NaCaC9 (space group P-3m1, trigonal); r2SCAN+rVV10; calculated density 2.13 g/cm3; E_compound − E_competing phases 31 meV per atom; cohesive energy per atom 6.65 eV atom⁻¹; total DOS at the Fermi energy 0.23 per eV per atom
TlMn3AlO8 (space group R3m, rhombohedral); r2SCAN+rVV10; calculated density 4.72 g/cm3; E_compound − E_competing phases 44 meV per atom; cohesive energy per atom 5.17 eV atom⁻¹
LiBaBi (space group Pnma, orthorhombic); r2SCAN+rVV10; calculated density 6.12 g/cm3; E_compound − E_competing phases -68 meV per atom; cohesive energy per atom 3.16 eV atom⁻¹
thallium tin triiodide (space group Pnma, orthorhombic); r2SCAN+rVV10; calculated density 5.99 g/cm3; E_compound − E_competing phases -4 meV per atom; cohesive energy per atom 2.65 eV atom⁻¹